Simulation summary

Calculations on AgAu(CN)$_{4}$ (silver tetracyanoaurate(III)) (P2/c) with DFT (r2SCAN) yield a unit-cell volume (20 atoms) of 393.0 Å³ and a volume per atom of 19.65 Å³. With MACE-MPA-0 (machine-learned potential), we obtain for Fe3Co2Ni7 (Pmmm) a conventional cell volume (Z = 1) of 134.4 Å³. With DFT-PBEsol, we obtain for In3P2As (I-4m2) a cell volume V of 315.7 Å³ and a number of atoms in the cell of 12. Calculations on Hg$_{2}$H (P$\bar{3}$m1) with PBE+D3 yield a volume of the unit cell (3 atoms) of 55.26 Å³. Calculations on SrCu$_{2}$Sn$_{2}$Te$_{4}$ (Cm) with r²SCAN+rVV10 yield a volume of the unit cell (36 atoms) of 1089 Å³. With MACE-MPA-0 (machine-learned potential), we obtain for MgZnSiO$_{4}$ (Imma) a conventional cell volume of 278.5 Å³, a number of formula units Z of 4 and a volume per atom of 9.948 Å³. Calculations on RbBi$_{2}$ (P6$_{3}$/mmc) with r²SCAN+rVV10 yield a conventional cell volume of 438.0 Å³, a number of atoms in the cell of 12 and a volume per atom of 36.50 Å³. With DFT (r2SCAN), we obtain for Cs$_{2}$Hg(SeO$_{3}$)$_{2}$ (R$\bar{3}$m) a unit cell volume (hexagonal axes) of 633.3 Å³ and a number of atoms in the cell of 33. Calculations on LaRuGeH (P4/nmm) with DFT (r2SCAN) yield a volume of the unit cell of 138.7 Å³ and a number of formula units Z of 2. With r²SCAN+rVV10, we obtain for KLiSiB$_{3}$ (R$\bar{3}$m) a unit cell volume (hexagonal axes, Z = 6) of 579.2 Å³ and a volume per atom of 16.09 Å³. Calculations on Zr$_{3}$Nb$_{2}$C$_{5}$ (I4/mmm) with DFT-PBE yield a unit-cell volume of 245.7 Å³ and a number of atoms in the cell of 20. Calculations on Ga$_{2}$SiO$_{5}$ (P321) with DFT (r2SCAN) yield a conventional cell volume (80 atoms) of 935.2 Å³ and a volume per atom of 11.69 Å³. With MACE-MPA-0 (machine-learned potential), we obtain for L21 TiFe$_{2}$Al a cell volume of 197.6 Å³ and a number of formula units Z of 4. With DFT-PBEsol, we obtain for LiVAs (P4/nmm) a volume of the conventional unit cell (Z = 2) of 90.36 Å³. Calculations on L10 PtHg with r²SCAN-L yield a unit-cell volume (Z = 1) of 36.32 Å³. Calculations on PbSiGe$_{2}$ (P1) with DFT-PBE yield a volume of the conventional unit cell (Z = 2) of 216.3 Å³.